Compound & Symmetry & System & Method & Result \\
\hline
La2Ir3GaSi4 & P-4m2 & at 6 GPa & r²SCAN & volume per atom 17.4 A^3/atom \\
B1 Ca1 O4 Sc1 & #11 & - & r²SCAN & enthalpy of formation -3.27 eV atom⁻¹ \\
Bi1 Cs1 Zn1 & #129 & - & r2SCAN+rVV10 & calculated band gap 0.00 eV \\
Cu1 Ga1 Mg6 & #139 & - & r²SCAN & real part of the dielectric function at 633 nm -33; absorptive part ε$_2$ of the complex permittivity for 633 nm light 16 \\
Au2 O7 Se2 & #32 & at a temperature of 300 K & r2SCAN+rVV10 & phonon frequency below which 50% of the heat is carried for a grain size of 100 nm 43 cm-1; phonon frequency below which 90% of the heat is carried for a grain size of 100 nm 160 cm-1 \\
h-ZrRuP & P-62m & - & PET-OMAD-S (machine-learned potential) & volume per atom 14.9 A^3/atom \\
Cu1 Sc3 Sn3 & #12 & - & r²SCAN & enthalpy of formation -0.57 eV atom⁻¹ \\
Ba1 Ca2 Cl8 Mg1 & #10 & - & HSE06 & calculated smallest direct band-gap energy E$_g$,dir 6.32 eV; calculated E$_g$^SOC 6.32 eV \\
Ca1 Fe1 O12 P3 Ti1 & #161 & - & r2SCAN+U & phonon cut-off frequency ν$_{max}$ 1246 cm-1; highest longitudinal-optic mode frequency at the Brillouin zone centre 1246 cm-1; mean vibrational frequency 486 cm-1; θ$_D$ (from mean phonon frequency) 932 K; largest phonon DOS gap 241 cm-1; zero-point energy 90.4 meV atom⁻¹ \\
Pt4 Si1 & #129 & - & r²SCAN & EPC constant λ 0.29; share of the total EPC constant due to the three lowest-frequency phonon branches 21 %; superconducting critical temperature T$_c$ 0.00 K; superconducting Tc from anisotropic theory 0.00 K; γ (with electron-phonon mass enhancement) 7.0 mJ/(K² mol of formula units); sum of the spin-up and spin-down DOS at the Fermi energy 0.46 per eV per atom \\
H4 Mg1 Yb1 & #36 & - & HSE06 & calculated band gap 1.74 eV \\
Mg1 N1 Ti3 & #221 & - & r2SCAN+DMFT at 600 K with a fixed double counting & proportion of states on the magnetic ions at the poorer edge of the DMFT band gap, defined as 0 if the gap is absent or set by a broad band 0.00 % \\